DFT results

DFT (r2SCAN) run on LiAg2InF6 (Fm-3m) finished: volume of the unit cell = 512.0 Å³, number of atoms in the cell = 40